At the r²SCAN level, SrHg(CO3)2 (R-3) shows a density of 5.08 g/cc, an energy relative to the most stable decomposition products of 30 meV per atom and a cohesive energy per atom of 5.17 eV/atom.
According to r²SCAN, UNi$_{3}$Al$_{2}$ (P6/mmm) (spin-paired calculation) has a density of 8.98 g/cc, a cohesive energy per atom of 4.72 eV/atom and a DOS at E$_{F}$ of 1.453 per eV per atom.